DFT results

1. Ni5Pt4 (I4/mmm): r2SCAN relative change in magnetic moment per unit volumetric strain, (dM/M)/(dV/V) 1.01, bulk modulus −V(∂P/∂V) 219 GPa